Crystal	Symmetry	Theory	Unit-cell volume [Å³]	Number of formula units Z
TaB4	P63/mmc	TM	86.06	2